Computed values

compound  method  conventional cell volume (86 atoms) [Å³]
blue bronze Mo10K3O30  RPBE  1390